First-principles data

According to r²SCAN, LaPd2In4 [Pnma] has a Fermi-level density of states of 0.37 per eV per atom.

At the r²SCAN level, Co1 Ge1 Mn1 Rh1 [F-43m] (remark: without LO-TO splitting) shows a highest-frequency Γ mode without LO–TO splitting of 260 cm^-1.